Q: What does DFT-PBEsol give for TaH [P4/nmm]?
A: The net moment is 0.00 μB per formula unit.

Q: What does r²SCAN+U give for RbMgPuCl6 [P-31c]?
A: The net moment is 5.00 μB per formula unit.

Task: estimate the r²SCAN+rVV10 result for N₅Y₆ [C2/m].
Answer: net moment 0.00 μB per formula unit

Q: What does DFT (r2SCAN) give for CoPdRh [I4mm]?
A: The net moment is 3.46 μB per formula unit.

Task: estimate the r²SCAN+rVV10 result for Au₂Sr [Imma].
Answer: net moment 0.00 μB per formula unit

Q: What does DFT (r2SCAN) give for Fe₅Hf₄Ta [P4/mmm]?
A: The net moment is 0.00 μB per formula unit.

Task: estimate the PBE+U result for Cr₂Ni₂O₇Rb₂ [P3̄1m].
Answer: net moment 0.00 μB per formula unit

Q: What does DFT (r2SCAN) give for MgIn2Ga2O7 [P63mc]?
A: The net moment is 0.00 μB per formula unit.